Computed values

formula; symmetry; case; theory; remark; formation energy with the Fermi level at midgap [eV]
Al3BC3; P63cm; boron vacancy (V_B), site 4b at 1/3 2/3 0.26, in the growth that favours it most; r2SCAN with HSE06 band edges; further charges may be stable; 3.47
La3MgAlS7; P63; Zr on La's site, in the growth that favours it most; r2SCAN with HSE06 band edges; -; 0.92
zinc arsenate (Zn3(AsO4)2); P21/c; substitutional nitrogen on the oxygen site (N_O), site 4e at 0.18 0.63 0.75, in the growth that favours it most; r2SCAN with HSE06 band edges; -; 3.73
MgCdGe2As4; I-4; As vacancy, in the growth that favours it most; r2SCAN+rVV10 with HSE06 band edges; -; 1.98
GaAl3O6; P-1; interstitial Al, in the growth that favours it most; r2SCAN with HSE06 band edges; further charges may be stable; 3.89
CsRb2CdH5; I4/mcm; interstitial hydrogen (H_i), in equilibrium with the phases into which the crystal would decompose; r2SCAN with HSE06 band edges; -; 0.71
lithium aluminum nitride (Li3AlN2); Ia-3; substitutional iron on the lithium site (Fe_Li), in the growth that favours it most; r2SCAN with HSE06 band edges; -; 1.82
La3AlO6; Cmc21; Mg on Al's site, in the growth that favours it most; r2SCAN with HSE06 band edges; -; -0.42
LaBi3Te6; P21/m; tellurium vacancy (V_Te), site 2e at 0.12 0.25 0.48, in the growth that favours it most; r2SCAN+rVV10 with HSE06 band edges; further charges may be stable; 1.14
Cu4Zr7S16; R3m; substitutional aluminum on the zirconium site (Al_Zr), site 3a at 0 0 0.81, in the growth that favours it most; r2SCAN with HSE06 band edges; further charges may be stable; 1.05
Ba3SnP3; P21/c; substitutional selenium on the phosphorus site (Se_P), site 4e at 0.26 0.7 0.87, in the growth that favours it most; r2SCAN+rVV10 with HSE06 band edges; -; 1.15
sodium silicide (NaSi); C2/c; substitutional phosphorus on the silicon site (P_Si), site 8f at 0.06 0.2 0.69, in the growth that favours it most; r2SCAN with HSE06 band edges; -; 0.81